Q: What does r²SCAN give for triclinic Ca<sub>3</sub>K<sub>2</sub>Ge<sub>8</sub> [P1]?
A: The cell volume is 378.8 Å³ and the number of atoms in the cell is 13.

Task: estimate the r²SCAN+SOC result for rhombohedral Al<sub>5</sub>PSb<sub>4</sub> [R3m].
Answer: unit cell volume (hexagonal axes) 826.9 Å³ and number of formula units Z 3

Task: estimate the r²SCAN result for monoclinic FeSc<sub>2</sub>Si<sub>2</sub> [C2/m].
Answer: cell volume V 329.2 Å³ and number of atoms in the cell 20

Task: estimate the GGA-PBE result for trigonal SnCuAg<sub>2</sub> [P3m1].
Answer: cell volume (Z = 1) 74.89 Å³

Q: What does r²SCAN give for cubic Al<sub>3</sub>Ga<sub>3</sub>Ca<sub>4</sub>O<sub>12</sub>Te [P-43n]?
A: The conventional cell volume is 796.3 Å³, the number of atoms in the cell is 46 and the volume per atom is 17.31 Å³.

Q: What does r²SCAN give for YPtIn [P-62m]?
A: The volume of the conventional unit cell (Z = 3) is 195.1 Å³ and the volume per atom is 21.68 Å³.

Task: estimate the r²SCAN result for tetragonal V<sub>3</sub>B<sub>4</sub> [P-4m2].
Answer: conventional cell volume (7 atoms) 58.94 Å³

Q: What does PET-MAD-S 1.6 (machine-learned potential) give for orthorhombic V<sub>3</sub>TaSi<sub>3</sub>Ge [Pmm2]?
A: The unit-cell volume is 111.3 Å³ and the number of formula units Z is 1.